r2SCAN+rVV10 gives a LaRh2 (111)/rhombohedral MoS2 (0001) stack (remark: this method failed a lab check: work of separation) a work of separation of 1.75 J/m². r2SCAN with HSE06 band edges gives antisite Ge on the Se sublattice (Ge_Se) in olivine-type Mg2GeSe4 (8d site (0.17, 0.52, 0.25)) an emission width at 300 K (hole capture at charge +1) of 0.41 eV. r2SCAN+rVV10 predicts that VTeSe in C2/m, No. 12 has a states at Fermi level with spin-orbit coupling of 0.39 per eV per atom. r2SCAN+U predicts that VO2 in Pnma, No. 62 has a rms displacement along one axis at 298 K (V) of 0.076 Å and a rms displacement along one axis at 298 K (O) of 0.104 Å. r2SCAN+rVV10 predicts that GeAsSe glass (atomic ratio Ge:As:Se = 35:5:60) (remark: a learned potential made the glass; this method failed its lab check; its conductivities tend to be low) has a Allen-Feldman thermal conductivity at 300 K of 0.163 W/(m K) and a thermal diffusivity at 300 K of 0.123 mm²/s. HSE06 predicts that GeNbS3 in Pnma, No. 62 has a calculated band gap of 0.00 eV. HSE06 (on a learned potential's structures, which DFT didn't relax again where its forces were small, with any size correction from that potential's own relaxations, and in HSE06's lattice) gives thoreaulite (SnTa2O6) a migration barrier for interstitial Cu along the easiest path, by HSE06 of 0.426 eV. r2SCAN gives TiPtCuAu in I-4m2 a mean Bader charge (Ti) of 1.59 e, a mean Bader charge (Pt) of -0.94 e, a mean Bader charge (Cu) of 0.09 e and a mean Bader charge (Au) of -0.74 e.